## 2H-silicon, uniaxially strained by +0.5% along [0001]
DFT-HSE06 results
calculated minimum direct energy gap: 1.770 eV
lab value: unstrained Si (Fd-3m): smallest direct gap 3.45 eV (low temperature)

## Ag₃SiF₇ (Cm), (100) biaxial strain, ε = +1.5%
DFT-HSE06 results
calculated minimum direct energy gap: 3.249 eV

## MgCd4S2Se3 (R3m), on the lattice of MgZn4S2Se3
DD-r²SCANH results
calculated minimum direct energy gap: 2.472 eV

## LiO₂Cl (Cmcm), external pressure of 3 GPa
GW (G0W0 from HSE06) results
calculated minimum direct energy gap: 7.495 eV

## HRhS₂ (Pmn2₁), (010) biaxial strain, ε = -0.8%
HSE06+D3 results
calculated minimum direct energy gap: 1.735 eV
total energy per atom referenced to zero strain: 0.886 meV per atom
average in-plane stress (σ_xx + σ_yy)/2 (tensile > 0): -1.618 GPa

## YCu₂BiO₂Se₂ (Cmm2)
DFT-HSE06 results
calculated minimum direct energy gap: 2.072 eV

## ordered Ge₀.₁₂₅Si₀.₈₇₅ (P4̄m2), uniaxially strained by -1.5% along [001]
DFT-r2SCAN results
calculated minimum direct energy gap: 0.684 eV

## Li₄OBr₂ (I4/mmm), uniaxially strained by +1.5% along [110]
DD-RSH-CAM results
calculated minimum direct energy gap: 7.807 eV